With PET-OMAD-S (machine-learned potential), we obtain for ordered HgS0.75Te0.25 (No. 160) a C44 of 10.35 GPa, a Poisson's ratio (Voigt–Reuss–Hill average) of 0.387, a longitudinal acoustic velocity (polycrystalline average) of 2.964 km s⁻¹, a shear sound speed (polycrystalline) of 1.271 km s⁻¹ and a Debye temperature from elastic wave velocities of 141.8 K.